Calculated properties

U3Fe2C5 [I4/mmm] was studied in DFT-r2SCAN, where its uranium 6d density of states at the Fermi energy per eV per uranium atom equals 0.24, its uranium 5f density of states at the Fermi energy per eV per uranium atom equals 2.13, its iron 3d density of states at the Fermi energy per eV per iron atom equals 0.60 and its carbon 2p density of states at the Fermi energy per eV per carbon atom equals 0.11.

Within DFT-r2SCAN, Ag2CdSiSe2S2 [#42] is found to have a maximum e33 over all directions of 0.29 C/m², a longitudinal d_max of 8.1 pC/N, a maximum shear piezoelectric charge constant of 16.2 pC/N, a magnitude of the hydrostatic piezoelectric coefficient dh of 0.1 pC/N, an effective g33 along the optimum direction of 90.7 mV m/N and a max. coupling kt² of 1.2 %.